compound  symmetry  system  method  isomer shift against Ru metal (Ru) [mm/s]  quadrupole coupling (Ru) [mm/s]  field gradient Vzz (Ru) [×10²¹ V/m²]  field gradient's asymmetry (Ru)
tetragonal LuRu$_4$B$_4$  #142  Mössbauer hyperfine parameters of 99Ru  r²SCAN  -0.21  -0.44  -5.67  0.88
orthorhombic La$_4$Ru$_2$Pd  #43  Mössbauer hyperfine parameters of 99Ru  r²SCAN  0.03  -0.82  -10.5  0.29
tetragonal LaMnRuC$_2$  #119  Mössbauer hyperfine parameters of 99Ru  r²SCAN  -0.08  0.45  5.79  0.00
TbRu2P2  I4/mmm  99Ru Mössbauer spectrum  r²SCAN  -0.44  0.03  0.43  0.00
tetragonal Ru$_2$HfAl  #123  Mössbauer hyperfine parameters of 99Ru  r²SCAN  -0.29  -0.44  -5.68  0.02
tetragonal Ru$_2$VGa  #123  Mössbauer hyperfine parameters of 99Ru  r²SCAN  -0.23  -0.29  -3.70  0.00
orthorhombic K$_2$RuOF$_4$  #55  Mössbauer hyperfine parameters of 99Ru  r²SCAN  -0.34  0.14  1.85  0.33
tetragonal Nb$_2$VRu  #123  Mössbauer hyperfine parameters of 99Ru  r²SCAN  0.04  -0.30  -3.91  0.00